Simulation summary

| compound | symmetry | theory | remark | result |
|---|---|---|---|---|
| monoclinic Na2CeVCl8 | P2/m, No. 10 | r2SCAN+U+rVV10 | - | energy above the convex hull 61 meV/atom; crystallographic density Dx 2.83 g/cm^3 |
| amorphous Si0.65Al0.21B0.14O1.825 | - | r2SCAN+rVV10 | a learned potential made the glass; the cells have voids; this method failed its lab check; its conductivities tend to be low | vibrational thermal conductivity at 100 K in the Allen–Feldman model 0.423 W/m·K; vibrational thermal conductivity at 150 K in the Allen–Feldman model 0.595 W/m·K; vibrational thermal conductivity at 200 K in the Allen–Feldman model 0.717 W/m·K; vibrational thermal conductivity at 250 K in the Allen–Feldman model 0.806 W/m·K; vibrational thermal conductivity at 400 K in the Allen–Feldman model 0.964 W/m·K; vibrational thermal conductivity at 500 K in the Allen–Feldman model 1.02 W/m·K |